Simulation summary

Crystal, Symmetry, Theory, m_e* (16° from [110]) [m_e], m_e* (15° from [1−1−1]) [m_e]
SrCr(PO4)2, P-1, r²SCAN+U, 18, 31